Simulation summary

NaBa3TaO6 [No. 167], tantalum monovacancy by r2SCAN with HSE06 band edges (remark: further charges may be stable) → emission bandwidth at room temperature for electron capture by a center of charge -4 0.50 eV
BaSnSi3O9 [P-6c2], Sb on Sn's site by r2SCAN with HSE06 band edges → emission linewidth at room temperature for hole capture by the -1 charge state 0.82 eV
SrSiO3 [Pm-3m], C on O's site by r2SCAN with HSE06 band edges (remark: further charges may be stable) → emission linewidth at room temperature for hole capture by the -1 charge state 0.72 eV
BaGa(BO3)F2 [No. 176], silicon at the gallium position by r2SCAN with HSE06 band edges → emission linewidth at room temperature for hole capture by the 0 charge state 0.98 eV
Rb2TbScTe4 [No. 10], zirconium at the terbium position by r2SCAN+rVV10 with HSE06 band edges → emission linewidth at room temperature for hole capture by the 0 charge state 0.27 eV
wolframite-type InNbO4, niobium self-interstitial by HSE → emission linewidth at room temperature for hole capture by the +4 charge state 0.73 eV
CaGa2Se4 [No. 97], fluorine at the selenium position by r2SCAN+rVV10 with HSE06 band edges (remark: further charges may be stable) → emission linewidth at room temperature for hole capture by the -1 charge state 0.47 eV
CaGe(BO3)2 [No. 148], lithium at the calcium position by r2SCAN with HSE06 band edges (remark: further charges may be stable) → emission bandwidth at room temperature for electron capture by a center of charge 0 0.88 eV
SrSc2S4 [Pnma], Sc on Sr's site by r2SCAN with HSE06 band edges (remark: further charges may be stable) → emission linewidth at room temperature for hole capture by the 0 charge state 0.34 eV
CaSnO3 [R-3], Ca vacancy by r2SCAN with HSE06 band edges → emission bandwidth at room temperature for electron capture by a center of charge -1 0.66 eV
La2Zr2O7 [No. 12], zirconium self-interstitial by r2SCAN with HSE06 band edges (remark: further charges may be stable) → emission linewidth at room temperature for hole capture by the +3 charge state 0.62 eV
WMo2Se2S4 [No. 156], sulfur monovacancy, site 1b at 1/3 2/3 0.42 by r2SCAN+rVV10 with HSE06 band edges → emission linewidth at room temperature for hole capture by the -1 charge state 0.16 eV
ordered SrSe0.75S0.25 [No. 166], selenium monovacancy, site 6c at 0 0 0.25 by r2SCAN+rVV10 with HSE06 band edges (remark: further charges may be stable) → emission bandwidth at room temperature for electron capture by a center of charge +2 0.39 eV
rhombohedral AlF3, fluorine monovacancy by HSE → emission linewidth at room temperature for hole capture by the 0 charge state 1.08 eV
KErO2 [No. 166], erbium self-interstitial by r2SCAN with HSE06 band edges (remark: further charges may be stable) → emission linewidth at room temperature for hole capture by the +2 charge state 0.67 eV
RbAuSe [Cmcm], N on Se's site by r2SCAN+rVV10 with HSE06 band edges → emission linewidth at room temperature for hole capture by the -1 charge state 0.30 eV
SrTe3O8 [No. 84], nitrogen at the oxygen position, site 4j at 0.32 0.95 0 by r2SCAN with HSE06 band edges (remark: further charges may be stable) → emission bandwidth at room temperature for electron capture by a center of charge 0 0.66 eV
Ba2MgSi2O7 [C2/c], Si on Mg's site by r2SCAN with HSE06 band edges (remark: further charges may be stable) → emission linewidth at room temperature for hole capture by the 0 charge state 0.87 eV
Ca3InP3 [No. 62], indium-on-phosphorus antisite defect, site 4c at 0.05 0.25 0.37 by r2SCAN with HSE06 band edges → emission bandwidth at room temperature for electron capture by a center of charge 0 0.30 eV
beta-NaFeO2-type ZnGeN2, carbon at the nitrogen position, site 4a at 0.1 0.14 0.39 by r2SCAN with HSE06 band edges → emission bandwidth at room temperature for electron capture by a center of charge 0 0.45 eV
Ba3SnTeS4 [Cmcm], Sn on Ba's site, site 4c at 0 0.05 0.25 by r2SCAN+rVV10 with HSE06 band edges (remark: further charges may be stable; From another starting structure this defect rearranged the whole cell, so a lower form exists, its energies are upper limits, and its levels may be wrong) → emission bandwidth at room temperature for electron capture by a center of charge +1 0.42 eV
AlN, arsenic at the nitrogen position by DD-RSH-CAM (remark: further charges may be stable) → emission bandwidth at room temperature for electron capture by a center of charge +1 0.59 eV
Ba3Te2O9 [No. 194], fluorine at the oxygen position, site 12k at 0.16 0.33 0.09 by r2SCAN with HSE06 band edges → emission linewidth at room temperature for hole capture by the -1 charge state 0.65 eV
calcite-type ScBO3 [No. 167], fluorine at the oxygen position by r2SCAN with HSE06 band edges → emission linewidth at room temperature for hole capture by the 0 charge state 0.74 eV
LaZnPO [No. 129], nickel at the zinc position by r2SCAN with HSE06 band edges (remark: further charges may be stable) → emission linewidth at room temperature for hole capture by the -1 charge state 0.28 eV
Ca5(BO3)3F [No. 8], beryllium at the boron position, site 4b at 0.42 0.3 0.05 by r2SCAN with HSE06 band edges → emission bandwidth at room temperature for electron capture by a center of charge 0 0.89 eV
Li7NbO6 [R3], Li vacancy, site 9b at 0.02 0.73 0.56 by r2SCAN with HSE06 band edges (remark: further charges may be stable; The perfect crystal gains by a distortion that a defect or a carrier set off in another calculation, so it is probably unstable at 0 K, and these numbers are for the undistorted form) → emission bandwidth at room temperature for electron capture by a center of charge 0 0.76 eV
chalcopyrite CuAlSe2, aluminum self-interstitial by r2SCAN with HSE06 band edges → emission linewidth at room temperature for hole capture by the -1 charge state 0.35 eV
R-Nb2O5, carbon at the oxygen position, site 2a at 0 0 0 by DD-RSH-CAM → emission linewidth at room temperature for hole capture by the +3 charge state 0.79 eV
BiGaTeO6 [No. 149], tin at the bismuth position by r2SCAN with HSE06 band edges (remark: further charges may be stable) → emission linewidth at room temperature for hole capture by the -1 charge state 0.57 eV
SiSeS [No. 12], nitrogen at the selenium position by r2SCAN+rVV10 with HSE06 band edges (remark: further charges may be stable) → emission bandwidth at room temperature for electron capture by a center of charge 0 0.52 eV
CdAlSbTe [No. 160], oxygen at the antimony position by r2SCAN+rVV10 with HSE06 band edges → emission linewidth at room temperature for hole capture by the 0 charge state 0.42 eV